Calculated properties

MgNi2Ge2 [I4/mmm] by Meep, on r2SCAN => extinction ratio of the wire grid at 248 nm 24.2 dB, wire-grid transmittance T at λ = 248 nm 45 %
tetragonal AlInAg2Te4 [I-4], gap: HSE06, wavelength: 248, period: 100, width: 30, height: 150 by Meep, on r2SCAN with the gap of HSE06 => extinction ratio of the wire grid at 248 nm 40.6 dB, wire-grid transmittance T at λ = 248 nm 41 %
orthorhombic RuCo3B5 [Cmcm], gap: HSE06, wavelength: 248, period: 100, width: 30, height: 150 by Meep, on r2SCAN => extinction ratio of the wire grid at 248 nm 39.4 dB, wire-grid transmittance T at λ = 248 nm 43 %